DFT results

- CuMgAuSiTe<sub>4</sub> in I-4, no. 82: HSE06+D3 cell volume V (16 atoms) 442.1 Å³, volume per atom 27.63 Å³
- Sr<sub>3</sub>SF<sub>3</sub> in R-3, no. 148: r2SCAN cell volume V (hexagonal axes) 924.8 Å³, number of formula units Z 6
- YNb<sub>4</sub>C<sub>5</sub> in C2/m, no. 12: r2SCAN cell volume (20 atoms) 239.8 Å³
- In2N in P63mc: r2SCAN unit cell volume 103.8 Å³, number of atoms in the cell 6
- As in Cmce, no. 64: LDA conventional cell volume 168.3 Å³, number of atoms in the cell 8
- Ta<sub>3</sub>Ru<sub>2</sub>P<sub>2</sub> in P4/mmm, no. 123: r2SCAN unit cell volume 111.4 Å³, number of atoms in the cell 7
- PtCu<sub>2</sub>Al in Fm-3m, no. 225: PW91 conventional cell volume (16 atoms) 216.9 Å³, volume per atom 13.56 Å³
- fluorite-type SnO<sub>2</sub>: r2SCAN conventional cell volume (Z = 4) 130.9 Å³
- HfZrTi<sub>2</sub>O<sub>8</sub> in P2, no. 3: PBE unit cell volume (12 atoms) 156.7 Å³
- CuZn in P4/mmm, no. 123: LDA cell volume (Z = 1) 24.03 Å³
- CaLaRhPt in Amm2, no. 38: HISS unit cell volume 187.4 Å³, number of formula units Z 2
- bcc W: PBEsol cell volume V (2 atoms) 31.32 Å³